Simulation summary

Compound & Symmetry & Case & Method & Mean nearest neighbour distances (La–O) [Å] & Mean nearest neighbour distances (Y–O) [Å] \\
\hline
(La$_{x}$Y$_{1-x}$)$_{2}$BiO$_{2}$ (x = 0.75) & I4/mmm & random alloy & r²SCAN & 2.37 & 2.24 \\